| compound | symmetry | functional | remark | result |
|---|---|---|---|---|
| Tb2BiO2 | I4/mmm, tetragonal | HSE06 | another spin order may be lower | total spin moment 11.96 μB per formula unit |
| Li6Fe3Sc5S14 | P3m1, trigonal | r2SCAN | the magnetic order is undecided | magnetic moment 4.07 μB/formula unit |
| Eu3Ga2 | C2/c, monoclinic | r2SCAN | - | total spin moment 21.81 μB per formula unit |
| HfCo4As2 | Pmn21, orthorhombic | PBE | - | magnetic moment per formula unit 0.00 μB |
| RuBr2Cl2 | Cmmm, orthorhombic | r2SCAN+rVV10 | - | magnetic moment 0.00 μB/formula unit |
| spinel zinc thiochromite | Fd-3m, cubic | r2SCAN+rVV10 | - | magnetic moment 6.00 μB/formula unit |
| C15 TaCo2 | - | RPBE | - | total magnetic moment 0.8 μB/formula unit |
| W2FePd | P4/mmm, tetragonal | r2SCAN | - | net moment 0.00 μB per formula unit |
| Ba4Ta2O9 | P63/mmc, hexagonal | r2SCAN | - | total spin moment per formula unit 0.00 μB |
| Li4SrP2 | R-3m, rhombohedral | r2SCAN+rVV10 | - | magnetic moment per formula unit 0.00 μB |
| Cd2Ni3F15 | P1, triclinic | r2SCAN+U | the magnetic order is undecided | total spin moment per formula unit 1.0 μB |
| NaTbO2 | R-3m, rhombohedral | TASK | other calculations of this phase find no net moment | net moment per formula unit 6.0 μB |
| B20 iron germanide | - | r2SCAN | - | magnetic moment 0.00 μB per formula unit |
| FeAu7 | Fm-3m | PBEsol | not the ground state | magnetic moment 3.13 μB/formula unit |
| FeAu2Ni | P4/mmm | PBE | not the ground state | net magnetic moment per formula unit 3.76 μB |
| MoMnIr2 | P4/mmm | v2-sregTM | doubtful | net moment 1.15 μB/formula unit |